First-principles data

Calculations on the (331) surface of Au2AgPb [Fm-3m] with r2SCAN+rVV10 yield a WF of 4.52 eV.
With r2SCAN+rVV10, we obtain for the (100) surface of tellurium (Te) [C2/m] (outermost layer Te, subsurface Te) a WF of 4.59 eV. Experiment gives Te (A8, P3121) a work function of 4.73 eV (thermionic).
Calculations on the (110) surface of MgSc3Au2 [P4/mmm] (9.7 Å film) with DFT-r2SCAN yield a WF of 3.84 eV.
With DFT-r2SCAN, we obtain for the (101) surface of LaCr4Al8 [I4/mmm] (ending in LaCr2Al2 over Al) a WF of 3.59 eV.